HSE06 run on CoIn2O4 [Fd-3m, No. 227] finished: calculated energy gap = 2.43 eV
r2SCAN+rVV10 run on Bi5In4 [C2/m, No. 12] finished: ρλ product along the least favorable axis = 13.5 ×10⁻¹⁶ Ω m²
r²SCAN run on Ag5SiS4 [Pmmn] finished: Fermi-level DOS projected onto Ag 4d orbitals (per eV per Ag atom) = 0.054, Fermi-level DOS projected onto Si 3p orbitals (per eV per Si atom) = 0.082, Fermi-level DOS projected onto S 3p orbitals (per eV per S atom) = 0.16
r²SCAN run on CuFe4Hf [F-43m, No. 216] finished: Hf magnetic moment = -0.50 Bohr magnetons, Fe magnetic moment = 2.54 Bohr magnetons